Calculated properties

| compound | symmetry | case | method | result |
|---|---|---|---|---|
| InPtPdMg | F-43m | - | r²SCAN | plasma frequency 7.63 eV; root-mean-square Fermi velocity 10.3 ×10⁵ m/s; product of resistivity and mean free path 8.84 ×10⁻¹⁶ Ω m² |
| NpU3Li4S8 | R-3m | - | r²SCAN | U-site μ_spin magnitude (incl. SOC) 2.32 μB; Np-site μ_spin magnitude (incl. SOC) 3.50 μB; net spin magnetisation including spin-orbit coupling 12.54 μB per formula unit |
| trirutile Ta2NiO6 | - | - | r2SCAN+U | rms thermal displacement of Ni atoms parallel to c at 298 K 0.061 Å; √⟨u_⊥c²⟩ of Ni at 298 K 0.069 Å; rms thermal displacement of Ta atoms parallel to c at 298 K 0.065 Å; √⟨u_⊥c²⟩ of Ta at 298 K 0.083 Å; rms thermal displacement of O atoms parallel to c at 298 K 0.069 Å; √⟨u_⊥c²⟩ of O at 298 K 0.076 Å |
| Ag2S3 | Fdd2 | (100) slab, d_slab = 12.0 Å | LDA | calculated minimum direct band gap 0.972 eV |